First-principles data

With r2SCAN+rVV10 with HSE06 band edges, we obtain for HfSi2(010) on a CdP2(100) substrate (remark: this method failed a lab check: a barrier's change between two metals on one substrate) an electron barrier height of 1.03 eV and a hole barrier height of 1.09 eV.

With r2SCAN+rVV10 with HSE06 band edges, we obtain for Im-3m V(110) on F-43m GaSb(110) (remark: this method failed a lab check: a barrier's change between two metals on one substrate) an electron barrier height of 0.262 eV and a hole barrier height of 0.352 eV.

Calculations on ScB2 on InGaP2(001) with r2SCAN with HSE06 band edges (remark: this method failed its lab check) yield an electron barrier height of 0.49 eV and a hole barrier height of 1.25 eV.

With r²SCAN, we obtain for As in place of Ge at the interface of NiGe(001) on Ge(001) (1.03×10¹⁴ per cm²) (remark: the Fermi level reaches a band edge; an idealized interface; this method failed its lab check) an electron Schottky barrier height of 0.34 eV and a Schottky barrier height for holes of 0.01 eV.

Calculations on Tl(0001) on a TiO2(110) (brookite structure) substrate with r2SCAN+rVV10 with HSE06 band edges yield an electron barrier height of 0.374 eV.

With r2SCAN with HSE06 band edges, we obtain for NiSi on Si(110), with segregated Hf (remark: this method failed its lab check) an electron barrier height of 0.39 eV and a hole barrier height of 0.73 eV.

Calculations on TaSn2 deposited on SiGe(001) with r2SCAN with HSE06 band edges (remark: this method failed its lab check) yield an electron barrier height of 0.73 eV and a hole barrier height of 0.31 eV.

With r2SCAN+rVV10 with HSE06 band edges, we obtain for VNi3(001) on a Ba2OTe(001) substrate (remark: this method failed a lab check: a barrier's change between two metals on one substrate) an electron barrier height of 0.21 eV and a hole barrier height of 2.21 eV.

With r2SCAN+rVV10 with HSE06 band edges, we obtain for YRh2(100) on a cubic ZnS(100) substrate, lattice match 2 (remark: this method failed a lab check: a barrier's change between two metals on one substrate) an electron barrier height of 1.53 eV and a hole barrier height of 1.87 eV.

Calculations on Pmmn TaNi3(100) on C2/m HgCdO2(11-1) with r2SCAN+rVV10 with HSE06 band edges (remark: this method failed a lab check: a barrier's change between two metals on one substrate) yield an electron barrier height of -0.11 eV and a hole barrier height of 1.96 eV.

With r2SCAN+rVV10 with HSE06 band edges, we obtain for Fm-3m ZrN(100) on I41/amd LuVO4(110) (remark: this method failed a lab check: a barrier's change between two metals on one substrate) an electron barrier height of 0.439 eV and a hole barrier height of 3.98 eV.

Calculations on Ir(111) on an In2O3(0001) (corundum structure) substrate with r2SCAN+rVV10 with HSE06 band edges yield an electron barrier height of 0.35 eV.

With r2SCAN with HSE06 band edges, we obtain for TaRu on InP(001) (remark: this method failed its lab check) an electron barrier height of 0.28 eV and a hole barrier height of 1.05 eV.

With r2SCAN+rVV10 with HSE06 band edges, we obtain for ScB2(0001) on a SrTiO3(100) substrate, lattice match 3 (remark: this method failed a lab check: a barrier's change between two metals on one substrate) an electron barrier height of -0.00300 eV and a hole barrier height of 3.34 eV.

With r2SCAN with HSE06 band edges, we obtain for VGe2 on AlN(0001) (remark: this method failed its lab check) an electron barrier height of 2.59 eV and a hole barrier height of 3.02 eV.

With r2SCAN+rVV10 with HSE06 band edges, we obtain for Ti(0001) on a MgF2(101) (rutile structure) substrate an electron barrier height of 2.44 eV.

Calculations on Al(111) on an YOF(0001) substrate with r2SCAN+rVV10 with HSE06 band edges (remark: this method failed a lab check: a barrier's change between two metals on one substrate) yield an electron barrier height of 2.44 eV and a hole barrier height of 4.22 eV.

With r2SCAN+rVV10 with HSE06 band edges, we obtain for NiGe(001) on a SnO(001) substrate (remark: this method failed a lab check: a barrier's change between two metals on one substrate) an electron barrier height of -0.26 eV and a hole barrier height of 0.50 eV.

Calculations on Ta3B4 deposited on Si(001) with r2SCAN with HSE06 band edges (remark: this method failed its lab check) yield an electron barrier height of 0.47 eV and a hole barrier height of 0.65 eV.

With r2SCAN+rVV10 with HSE06 band edges, we obtain for FePd(100) on a Li3N(10-10) substrate (remark: this method failed a lab check: a barrier's change between two metals on one substrate) an electron barrier height of -0.27 eV and a hole barrier height of 2.28 eV.

Calculations on TaIr3 on Si(001) with r2SCAN with HSE06 band edges (remark: this method failed its lab check) yield an electron barrier height of 0.49 eV and a hole barrier height of 0.63 eV.

With r2SCAN+rVV10 with HSE06 band edges, we obtain for Pd(100) on a LaSeF(10-10) substrate (remark: this method failed a lab check: a barrier's change between two metals on one substrate) an electron barrier height of 1.52 eV and a hole barrier height of 0.93 eV.

With r2SCAN with HSE06 band edges, we obtain for Ru2Si deposited on Si(001), with segregated Sb (remark: this method failed its lab check) an electron barrier height of 0.46 eV and a hole barrier height of 0.66 eV.

With r2SCAN with hybrid band edges, we obtain for GaN covered by amorphous NbScO4 (remark: a learned potential made the glass; this method failed a lab check: barrier for electrons) a conduction band offset (CBO, NbScO4 relative to GaN) of 1.151 eV.